First-principles data

1. NaSi3BO8 in P-1: r2SCAN+D3 unit cell volume (26 atoms) 289.9 Å³
2. ScInPo2 in No. 164: DFT-r2SCAN unit cell volume 135.0 Å³, number of atoms in the cell 4
3. Ir3Ni2Cu in No. 99: BEEF-vdW unit cell volume (6 atoms) 79.04 Å³, volume per atom 13.17 Å³
4. RbAuS2 in No. 127: DFT-r2SCAN unit cell volume (Z = 2) 214.6 Å³
5. CuZn2Al in No. 139: DFT-PBEsol unit cell volume 108.6 Å³, number of atoms in the cell 8, volume per atom 13.57 Å³
6. RbNiPuS3 in Cmcm: DFT-r2SCAN unit cell volume 595.4 Å³, number of formula units Z 4, volume per atom 24.81 Å³
7. Mg4AuIn3 in P4/mmm: DFT-r2SCAN unit cell volume 171.9 Å³, number of formula units Z 1
8. HfO2 in No. 60: r2SCAN+rVV10 unit cell volume (Z = 4) 145.7 Å³
9. Cs2Pt3SnTe6 in No. 166: r2SCAN+rVV10 unit cell volume (hexagonal axes, Z = 3) 1193 Å³
10. ZnScGaO4 in No. 160: DFT-PBEsol unit cell volume (hexagonal axes, Z = 3) 236.8 Å³, volume per atom 11.27 Å³
11. SrPbO3 in R-3: DFT-PBEsol unit cell volume (hexagonal axes) 473.8 Å³, number of atoms in the cell 30
12. Au6Ag5 in No. 71: DFT-PBEsol unit cell volume (Z = 2) 389.2 Å³, volume per atom 17.69 Å³